DFT results

| formula | symmetry | functional | volume of the conventional unit cell [Å³] | number of atoms in the cell |
|---|---|---|---|---|
| cubic Ta4Si3C | Pm-3m, cubic | DFT-PBE | 125.0 | 8 |
| orthorhombic SrTi2N3 | Immm, orthorhombic | DFT-r2SCAN | 150.8 | 12 |